cubic ordered TaW₀.₅Mo₀.₅ (Fm3̄m) by LDA+SOC → average volume per atom 16 Å^3/atom
tetragonal Sr₂Ir₄AlSi₃ (P4̄m2) by r2SCAN → average volume per atom 18 Å^3/atom